Simulation summary

La$_7$GeBi$_2$N$_2$ (I4/mmm, No. 139) by r2SCAN+rVV10 → unit-cell volume (Z = 2) 667.0 Å³, volume per atom 27.79 Å³
lapieite (CuNiSbS$_3$) by r²SCAN → conventional cell volume (24 atoms) 449.9 Å³
Ra$_2$AcBiO$_6$ (R3, No. 146) by r2SCANh → volume of the conventional unit cell (hexagonal axes) 565.8 Å³, number of atoms in the cell 30
CuAl$_3$ (I4/mmm, No. 139) by EAM (force field) → unit-cell volume 124.7 Å³, number of atoms in the cell 8
BiB$_2$O$_4$(OH) (P3$_1$, No. 144) by r²SCAN → volume of the conventional unit cell (27 atoms) 258.9 Å³, volume per atom 9.590 Å³
AlTi$_{36}$N$_{40}$ (P4mm, No. 99) by r²SCAN → volume of the unit cell 769.2 Å³, number of atoms in the cell 77
ScPdGa (Pnma, No. 62) by MACE-MPA-0 (machine-learned potential) → volume of the unit cell 211.7 Å³, number of formula units Z 4
CuMgBi (C2/m, No. 12) by PET-OMat-S (machine-learned potential) → unit cell volume (12 atoms) 289.5 Å³, volume per atom 24.12 Å³